Computed values

r2SCAN+rVV10 run on KGaThBr6 [P-31c] finished: mean atomic volume = 37.6 Å³/atom
r2SCAN run on Nb3AsS3 [P63/m] finished: mean atomic volume = 20.3 Å³/atom